1. TlAcI (R-3m): r²SCAN+rVV10 volume of the unit cell (hexagonal axes, 18 atoms) 712.6 Å³